{"formula": "WCr3O8", "sg": "Pm, #6", "xc": "DFT-PBE", "cell volume (12 atoms) [Å³]": 135.3}
{"formula": "In3AlN2As2", "sg": "Cm, #8", "xc": "DFT-HSE06", "volume of the conventional unit cell (16 atoms) [Å³]": 345.0}
{"formula": "NaPoI", "sg": "P4/nmm", "xc": "DFT-PBE", "volume of the conventional unit cell [Å³]": 257.6, "number of formula units Z": 2, "volume per atom [Å³]": 42.93}
{"formula": "NaCl-type AgF", "xc": "AM05", "cell volume V (Z = 4) [Å³]": 119.3}
{"formula": "NaSr2AsI2", "sg": "P-6m2", "xc": "PET-MAD-S 1.6 (machine-learned potential)", "conventional cell volume (Z = 1) [Å³]": 213.2}
{"formula": "Ti5Rh", "sg": "C2/m, #12", "xc": "DFT-PBEsol", "volume of the unit cell (12 atoms) [Å³]": 187.6, "volume per atom [Å³]": 15.63}
{"formula": "Fr2Np2O7", "sg": "C2/m, #12", "xc": "DFT-r2SCAN", "unit cell volume (22 atoms) [Å³]": 442.4, "volume per atom [Å³]": 20.11}
{"formula": "YAu2Si2", "sg": "I4/mmm, #139", "xc": "DFT (LDA)", "unit cell volume (10 atoms) [Å³]": 175.8}
{"formula": "CsCl-type LiI", "xc": "PET-OMAD-S (machine-learned potential)", "cell volume V [Å³]": 55.38, "number of atoms in the cell": 2}
{"formula": "Sc4AlN5", "sg": "I4/mmm", "xc": "SevenNet-l3i5+D3(BJ) (machine-learned potential)", "unit cell volume [Å³]": 214.4, "number of atoms in the cell": 20}
{"formula": "YGa4ScN6", "sg": "P3m1, #156", "xc": "SevenNet-l3i5 (machine-learned potential)", "cell volume [Å³]": 159.2, "number of atoms in the cell": 12}
{"formula": "ScTe", "sg": "P4/nmm, #129", "xc": "PET-OMAD-S (machine-learned potential)", "cell volume V (Z = 2) [Å³]": 96.08, "volume per atom [Å³]": 24.02}
{"formula": "Ni6ZnGe", "sg": "P4/mmm, #123", "xc": "MACE-MPA-0 (machine-learned potential)", "unit-cell volume [Å³]": 91.25, "number of atoms in the cell": 8}
{"formula": "ZrRuFeSn", "sg": "F-43m, #216", "xc": "DFT-HSE06", "unit-cell volume (Z = 4) [Å³]": 252.0}
{"formula": "TiRuO4", "sg": "P2_1/c, #14", "xc": "r2SCAN+U", "cell volume V (Z = 2) [Å³]": 126.6, "volume per atom [Å³]": 10.55}
{"formula": "K2HgCdBr6", "sg": "R3", "xc": "r2SCAN+rVV10", "unit cell volume (hexagonal axes) [Å³]": 946.5, "number of atoms in the cell": 30}
{"formula": "Mg5In2Sn2", "sg": "C2/m, #12", "xc": "DFT-r2SCAN", "unit cell volume [Å³]": 433.4, "number of atoms in the cell": 18, "volume per atom [Å³]": 24.08}
{"formula": "K3BiHg2O6", "sg": "C2/m, #12", "xc": "DFT-r2SCAN", "volume of the unit cell (24 atoms) [Å³]": 397.7, "volume per atom [Å³]": 16.57}
{"formula": "PrGa2Al2", "sg": "I4/mmm", "xc": "DFT-PBE", "volume of the unit cell (10 atoms) [Å³]": 200.5}
{"formula": "HfZrZn2", "sg": "Fm-3m", "xc": "DFT-r2SCAN", "unit cell volume (16 atoms) [Å³]": 287.7}
{"formula": "Ir", "sg": "P6_3/mmc, #194", "xc": "DFT-r2SCAN", "unit cell volume (4 atoms) [Å³]": 56.92}
{"formula": "Cd3Hg3S4Se2", "sg": "P3m1, #156", "xc": "B3PW91", "cell volume (12 atoms) [Å³]": 326.3, "volume per atom [Å³]": 27.19}
{"formula": "GeVAsO6", "sg": "P312", "xc": "r2SCAN+rVV10", "unit cell volume [Å³]": 96.89, "number of atoms in the cell": 9}
{"formula": "FeTaO4", "sg": "P2/c", "xc": "DFT-PBE", "cell volume V (Z = 2) [Å³]": 134.2, "volume per atom [Å³]": 11.18}
{"formula": "14H-SiC", "xc": "MEAM (force field)", "unit cell volume [Å³]": 289.9, "number of atoms in the cell": 28}
{"formula": "MnPtGe", "sg": "P6_3/mmc, #194", "xc": "DFT (LDA)", "cell volume V (Z = 2) [Å³]": 83.33}
{"formula": "V6Mo3W", "sg": "Amm2, #38", "xc": "HSEsol", "unit cell volume (20 atoms) [Å³]": 272.3}
{"formula": "InGa3As3Bi", "sg": "Amm2, #38", "xc": "DFT-PBEsol", "unit cell volume (16 atoms) [Å³]": 418.4}
{"formula": "NbOsBi", "sg": "F-43m, #216", "xc": "DFT-HSE06", "unit cell volume (12 atoms) [Å³]": 247.4, "volume per atom [Å³]": 20.62}
{"formula": "K2AgIn3Se6", "sg": "C2/c", "xc": "DFT-PBEsol", "volume of the conventional unit cell (96 atoms) [Å³]": 2866}
{"formula": "KNa3(SeO3)2", "sg": "P-3, #147", "xc": "DFT-r2SCAN", "unit cell volume [Å³]": 188.3, "number of formula units Z": 1}
{"formula": "Li3Ir", "sg": "Fm-3m, #225", "xc": "optB86b-vdW", "conventional cell volume [Å³]": 209.1, "number of atoms in the cell": 16}